{"compound": "LaSc3As4Se4", "space_group": "Pm", "method": "PBEsol", "conventional cell volume [Å³]": 246.5, "number of atoms in the cell": 12}
{"compound": "MoAg", "space_group": "Pmma", "method": "PBE", "conventional cell volume (Z = 2) [Å³]": 65.98, "volume per atom [Å³]": 16.49}
{"compound": "MgTe", "space_group": "P-3m1", "method": "HSE06+D3", "conventional cell volume [Å³]": 132.2, "number of formula units Z": 2}
{"compound": "ScInN2", "space_group": "C2/m", "method": "PBEsol", "conventional cell volume [Å³]": 286.1, "number of formula units Z": 6}